{"compound": "trigonal C3Hf2Ti", "space_group": "P-3m1", "method": "r²SCAN", "d_NN(Ti–C) [Å]": 2.23, "d_NN(Hf–C) [Å]": 2.29}
{"compound": "monoclinic FeHfO12S3", "space_group": "Cc", "method": "r2SCAN+U shifted to the HSE06 gap", "long-wavelength refractive index": 1.63, "electronic part of the relative permittivity (ε_el)": 2.65, "real refractive index (589 nm)": 1.65, "long-wavelength birefringence": 0.002, "Δn(589 nm)": 0.002, "Abbe coefficient": 47}
{"compound": "orthorhombic CrPd6V2", "space_group": "Fmmm", "method": "r²SCAN", "magnetic moment per atom [μB per atom]": 0.0}
{"compound": "monoclinic Cl12Mg5V", "space_group": "C2/m", "method": "r2SCAN+U+rVV10 shifted to the HSE06 gap", "refractive index n for 589 nm light polarised normal to (001)": 1.71, "n(589 nm) at 27° from the b axis": 1.74, "n(589 nm) at 27° from the a axis": 1.74}
{"compound": "RbK2PrV2O8", "space_group": "P-3m1", "method": "r²SCAN", "DOS effective mass m_d* of the conduction band [m_e]": 2.5, "conduction band effective density of states N_c at 300 K [cm^-3]": 9.8e+19, "energy offset of the second conduction band from the first [eV]": 0.00, "effective mass of holes [m_e]": 4.8, "DOS effective mass m*_DOS (holes) [m_e]": 12, "N_V (300 K) [cm^-3]": 1.1e+21}
{"compound": "CaNi12", "space_group": "I4/mmm", "method": "r²SCAN", "density of states at the Fermi level [per eV per atom]": 1.21}
{"compound": "monoclinic Co4Fe3", "space_group": "C2/m", "system": "double counting: fixed, kelvin: 600", "method": "r2SCAN+DMFT at 600 K with a fixed double counting, paramagnetic", "energy gap from paramagnetic DMFT [eV]": 0.0, "maximum persistent local moment μ_loc (one Cartesian component, paramagnetic DMFT) [Bohr magnetons]": 2.15, "largest DMFT instantaneous on-site magnetic moment (z component) [Bohr magnetons]": 2.53}
{"compound": "trigonal BiMg2SbSr", "space_group": "P3m1", "system": "p-type transport", "method": "r2SCAN with spin–orbit coupling", "remark": "The undoped crystal's own electrons and holes change the coefficient by 10 μV/K or more up to 10¹⁸ per cm³ at 900 K, and the second set's often at heavier doping and lower temperature too. Those values hang on the gap, and on giving electrons and holes the same relaxation time. r2SCAN usually makes a gap too narrow. HSE06 gives these bands a gap of 0.86 eV", "largest ratio of power factor to scattering time at 300 K [×10¹⁰ W/(m K² s)]": 3.9, "largest ratio of power factor to scattering time at 600 K [×10¹⁰ W/(m K² s)]": 12, "largest ratio of power factor to scattering time at 900 K [×10¹⁰ W/(m K² s)]": 21}
{"compound": "orthorhombic Br2CaClCs", "space_group": "Cmcm", "method": "HSE06", "computed VBM–CBM gap [eV]": 5.9}
{"compound": "rhombohedral GaLa4Zn3", "space_group": "R-3m", "method": "r²SCAN", "B_0 [GPa]": 50}
{"compound": "Y2Co15Ga2", "space_group": "R-3m", "system": "(0001) surface", "method": "r²SCAN", "γ_surf [J m⁻²]": 2.0}
{"compound": "orthorhombic Ag2S2SeSn", "space_group": "Cmc2_1", "system": "substitutional Al impurity at the Sn site, at the chemical potential limit most favorable to the defect", "method": "r2SCAN+rVV10 with HSE06 band edges", "charge-state +1 formation energy (E_F at the VB maximum) [eV]": 1.48, "charge-state 0 formation energy (E_F at the VB maximum) [eV]": 1.01, "charge-state -1 formation energy (E_F at the VB maximum) [eV]": 1.09}